Simulation summary

Task: estimate the PBEsol+DMFT result for the Sc-Nb-Mn-Fe compound ScNbMnFe in P42/mmc.
Answer: γ 18.992 mJ/(mol K²)